Simulation summary

FeMnPtPd2Ni3 (Pm, monoclinic), 3 GPa
functional: DFT (PBEsol)
longest Fe–X distance (X = first-shell neighbor): 2.707 Å
volume change: -1.360 %